Simulation summary

We ran r²SCAN+rVV10 on tetragonal AlInAs2(112) [zincblende (110)] with a tetragonal CdSnAs2(110) overlayer, lattice match 2 and found that its work of separation per unit interface area is 1.46 J m-2, its shortest interatomic distance across the interface is 2.43 Å and its dipole-induced energy shift at the interface is -0.04 eV.